DFT results

| formula | space group | functional | result |
|---|---|---|---|
| simple cubic germanium | - | SevenNet-0 (machine-learned potential) | unit cell volume (1 atom) 19.53 Å³ |
| Pb4SnSe2Te3 | R3m | LDA | unit cell volume (hexagonal axes) 890.0 Å³; number of formula units Z 3 |
| HfZr5Zn4 | P4/mmm, #123 | r2SCAN | unit cell volume 193.3 Å³; number of formula units Z 1 |
| Ba2TaNbO5N | P4/nmm, #129 | r2SCAN | unit cell volume 276.0 Å³; number of formula units Z 2 |
| LiNaAl2Se4 | Amm2, #38 | HSE06 | unit cell volume 398.7 Å³; number of formula units Z 2; volume per atom 24.92 Å³ |
| HfZr4Sb4 | Cmcm | r2SCAN+rVV10 | unit cell volume (Z = 4) 787.7 Å³ |
| CaSn | Cmcm | PBEsol | unit cell volume (8 atoms) 234.6 Å³; volume per atom 29.33 Å³ |
| Ca2MgGa7 | P-4m2, #115 | PET-OMat-S (machine-learned potential) | unit cell volume 211.4 Å³; number of atoms in the cell 10 |
| TiIrSi | P-62m, #189 | r2SCAN | unit cell volume 129.9 Å³; number of formula units Z 3 |
| CdHgSeTe | P3m1, #156 | WC | unit cell volume 125.4 Å³; number of atoms in the cell 4 |
| BaLaAlO4 | I4mm, #107 | SevenNet-0 (machine-learned potential) | unit cell volume (Z = 2) 195.0 Å³ |
| CuMnBr4 | P-1, #2 | r2SCAN+U+rVV10 | unit cell volume (Z = 3) 441.7 Å³ |
| HfZrSe2Te2 | Pm, #6 | PBE+D3(BJ) | unit cell volume 158.9 Å³; number of formula units Z 1 |
| YScZr | I4mm, #107 | MS-PBEl | unit cell volume (6 atoms) 162.2 Å³ |
| Ca4VO5 | R-3m, #166 | r2SCAN | unit cell volume (hexagonal axes) 384.3 Å³; number of formula units Z 3; volume per atom 12.81 Å³ |
| PtCoGeSi | Pm | PBE | unit cell volume (Z = 2) 114.8 Å³; volume per atom 14.35 Å³ |
| CdSiN2 | R3m, #160 | MACE-MPA-0 (machine-learned potential) | unit cell volume (hexagonal axes) 150.9 Å³; number of formula units Z 3 |
| SnPO4 | C2 | r2SCAN | unit cell volume 341.3 Å³; number of atoms in the cell 24 |
| CdZn3S2Se2 | P3m1 | r2SCAN | unit cell volume 180.4 Å³; number of atoms in the cell 8; volume per atom 22.55 Å³ |
| MgZn5O6 | P31m, #157 | LDA | unit cell volume 135.9 Å³; number of formula units Z 1; volume per atom 11.33 Å³ |
| GdNi5 | P6/mmm, #191 | MACE-MPA-0 (machine-learned potential) | unit cell volume (6 atoms) 82.60 Å³ |
| MgScInSi | Pmmm | AM05 | unit cell volume 75.98 Å³; number of formula units Z 1; volume per atom 18.99 Å³ |
| barium hydride | P42/mnm, #136 | PBEsol | unit cell volume (Z = 2) 145.0 Å³; volume per atom 24.16 Å³ |
| AlGa2N3 | Cmc21, #36 | PET-OMAD-S (machine-learned potential) | unit cell volume (Z = 4) 265.8 Å³; volume per atom 11.07 Å³ |